Calculated properties

Y5Ga2Ge2 in Cm, No. 8 | PBEsol | cell volume V (Z = 2): 421.5 Å³ | volume per atom: 23.41 Å³
Sr2YPaO6 in P2_1/c, No. 14 | r2SCAN | volume of the unit cell (Z = 2): 311.2 Å³
VNbCSi in R3m, No. 160 | r2SCAN | cell volume V (hexagonal axes, Z = 3): 154.4 Å³
YCo5 in P6/mmm, No. 191 | r2SCAN | volume of the conventional unit cell (6 atoms): 82.50 Å³
Al2B2P3As in P3m1, No. 156 | PBEsol | unit cell volume: 129.7 Å³ | number of formula units Z: 1
Sc4HfRu in P4/mmm, No. 123 | LDA | volume of the conventional unit cell: 121.2 Å³ | number of formula units Z: 1
Sc2Cd in I4/mmm | PBEsol | unit cell volume (6 atoms): 132.0 Å³ | volume per atom: 21.99 Å³
BaNpO4 in Pbcm, No. 57 | HSE06 | unit-cell volume: 379.7 Å³ | number of atoms in the cell: 24
FrBr2 in C2/m, No. 12 | PBEsol | cell volume (Z = 4): 537.8 Å³ | volume per atom: 44.82 Å³
2H-SnS2 in P-3m1 | MACE-MPA-0+D3(BJ) (machine-learned potential) | cell volume (Z = 1): 66.60 Å³
Mo2TeS7 in P1, No. 1 | r2SCAN+rVV10 | cell volume V: 480.4 Å³ | number of formula units Z: 2
TiNbMoAl5 in P4/mmm | r2SCAN | cell volume V (Z = 1): 126.1 Å³
Au4N3Br3 in C2 | r2SCAN | unit cell volume: 405.3 Å³ | number of formula units Z: 2
NdPa2O6 in P-3m1 | HSE06 | cell volume V: 123.2 Å³ | number of formula units Z: 1
Cu2CdSiSe2Te2 in Fmm2, No. 42 | PBEsol | conventional cell volume (Z = 4): 784.8 Å³
Cu2Si2O5 in Ccc2, No. 37 | r2SCAN+U+rVV10 | unit-cell volume (Z = 4): 529.2 Å³ | volume per atom: 14.70 Å³
Ni4GaGe3 in Im-3m | HSE06 | conventional cell volume (16 atoms): 196.9 Å³ | volume per atom: 12.31 Å³
Li6InN3 in C2/m | r2SCAN | volume of the conventional unit cell (40 atoms): 386.4 Å³ | volume per atom: 9.660 Å³
Nb3AlN in Cmcm, No. 63 | r2SCAN | cell volume: 293.5 Å³ | number of formula units Z: 4 | volume per atom: 14.68 Å³
HfO2 in Pbcn | r2SCAN (remark: doubtful: two programs disagree under PBEsol) | unit cell volume: 147.0 Å³ | number of atoms in the cell: 12
Ca4Mg2Sb3As in Cm, No. 8 | r2SCAN | unit cell volume: 584.3 Å³ | number of atoms in the cell: 20 | volume per atom: 29.22 Å³
ZrPtS3Se in Cm, No. 8 | rev-vdW-DF2 | cell volume (24 atoms): 495.8 Å³
SnSi2O6 in C2, No. 5 | MACE-MPA-0+D3(BJ) (machine-learned potential) | unit cell volume (Z = 2): 253.5 Å³
Mg3Y2Hf in P4/mmm | LDA | unit cell volume (Z = 1): 140.5 Å³
LiNbCoAl in F-43m, No. 216 | HSE06 | volume of the conventional unit cell (16 atoms): 203.9 Å³ | volume per atom: 12.74 Å³
Ni3B in R-3c, No. 167 | r2SCAN | conventional cell volume (hexagonal axes): 235.2 Å³ | number of formula units Z: 6
CsCl-type RhAl | AM05 | volume of the conventional unit cell (Z = 1): 26.19 Å³
Cs3TlCd2Ti2O8 in P-4 | r2SCAN | unit cell volume (16 atoms): 316.9 Å³
ScAuIn in P-62m, No. 189 | r2SCAN | unit cell volume (9 atoms): 183.7 Å³
HgS in Pm-3m, No. 221 | r2SCAN | unit-cell volume: 40.84 Å³ | number of atoms in the cell: 2
K4H2O2BrCl in Pm, No. 6 | r2SCAN | unit cell volume: 219.7 Å³ | number of formula units Z: 1
AuAgNi2In in R3m | r2SCAN | volume of the conventional unit cell (hexagonal axes, 15 atoms): 235.5 Å³